Computed values

Within HISS, the (010) surface of triclinic Br₁₀NiY₆ (P1̄) (8.1 Å thick film) (remark: doubtful: it includes the strain energy of another functional's geometry) is found to have a surface energy σ of 0.09 J m-2.
cubic O₄Pd₃Tl (Fm3̄m) (T/K = 300) was studied in r2SCAN, where its cubic anharmonicity of the forces at classical thermal amplitudes as a percentage of the harmonic term equals 14, its percentage share of four-phonon interactions in the scattering of heat-conducting phonons equals 14 and its wave-like tunneling share of κ_L in percent equals 2.
The 193Ir Mössbauer effect in hexagonal Ga₃IrRh₂Ti₃ (P6̄2m) was studied in r2SCAN, where its δ(Ir) relative to metallic Ir equals 0.05 mm/s.
Within r2SCAN, tetragonal GaNi₉Sc₂ (P4/mmm) ((001) in-plane biaxial strain of -2.4%) is found to have a computed energy band gap of 0.00 eV.
Within HSE06, trigonal AlN₂Sc (P3m1) ((112̄0) in-plane biaxial strain of -1%) is found to have a computed energy band gap of 4.50 eV.
monoclinic C₃LiN₃O₃Sr (C2/c) was studied in r2SCAN, where its B/G ratio equals 2.13, its longitudinal speed of sound equals 5.88 km/s, its transverse speed of sound equals 3.16 km/s, its average sound velocity equals 3.53 km/s, its T_D equals 473 K and its lower limit of lattice thermal conductivity equals 1.4 W m⁻¹ K⁻¹.
Within r2SCAN, cubic Ag₂GdYb (Fm3̄m) is found to have a number of electrons in occupied 5d states per Gd atom of 2.2, a centre of gravity of the occupied Gd 5d states with respect to the Fermi energy of -1.85 eV, a number of electrons in occupied 4f states per Gd atom of 7.0, a centre of gravity of the occupied Gd 4f states with respect to the Fermi energy of -5.91 eV, a number of electrons in occupied 5d states per Yb atom of 1.9 and a centre of gravity of the occupied Yb 5d states with respect to the Fermi energy of -2.30 eV.
Within r2SCAN, monoclinic CMn₂Si₂Zr₂ (C2/m) is found to have a Zr-4d N(E_F) per eV per Zr atom of 0.48, a Mn-3d N(E_F) per eV per Mn atom of 0.82, a Si-3p N(E_F) per eV per Si atom of 0.11 and a C-2p N(E_F) per eV per C atom of 0.12.
R3m NiS(02-21) on R-3m Bi2Se3(0001) was studied in r2SCAN+rVV10 with HSE06 band edges (remark: this method failed a lab check: a barrier's change between two metals on one substrate), where its Φ_Bp equals 0.94 eV.
monoclinic Na₂NpS₄Sn (P2/m) was studied in r2SCAN, where its CBM effective mass equals 6.60 m_0.
triclinic Cu₈Pd₂Zn (P1̄) was studied in r2SCAN, where its Drude plasma frequency equals 7.13 eV, its r.m.s. Fermi speed equals 8.98 ×10⁵ m/s, its ρ_0 × λ equals 8.92 ×10⁻¹⁶ Ω m², its minimum unscreened plasma frequency equals 6.75 eV, its max. plasma freq. equals 7.50 eV and its product of resistivity and electron mean free path along the most favourable axis equals 8.21 ×10⁻¹⁶ Ω m².
Within r2SCAN+rVV10, monoclinic Cs₃Ni₃S₈Ta₂ (C2) is found to have an electron effective mass m_e* along the b direction of 3.9 m_0 and a CB effective mass m_e* at 11° from the a* direction of 17 m_0.
tetragonal Ba₂Nb₃O₁₀Rb (P4/mmm) was studied in r2SCAN, where its convex hull distance ΔE_hull equals 0.0 meV atom⁻¹, its atomization energy per atom equals 6.33 eV per atom and its ρ_calc equals 5.40 g/cm³.
thiogallate-type Al₂CdSe₄ (T/K = 600) was studied in r2SCAN+rVV10, where its median free path of the heat carriers equals 42 nm, its median speed of heat-carrying phonons equals 2.1 km/s and its τ_median of heat-conducting phonons equals 18 ps.
Within r2SCAN+rVV10, orthorhombic BrIPb (Pnma) is found to have a specific heat capacity at constant volume c_V (T = 298 K) of 0.178 J/(g K).
Within r2SCAN, the (10-12) surface of Nb5Si3 (P63/mcm) is found to have a work function φ of 4.26 eV.